| crystal | space group | theory | lowest zone-center optical phonon frequency (negative if imaginary) [cm-1] | mean linear expansion coefficient α at 300 K [ppm/°C] | macroscopic Grüneisen parameter at 300 K | Cp at 300 K [J/(mol K)] | S_298.15 [J/(mol K)] |
|---|---|---|---|---|---|---|---|
| MoMn2Si | Fm-3m | LDA | 212.0 | 6.932 | 1.962 | 89.60 | 91.00 |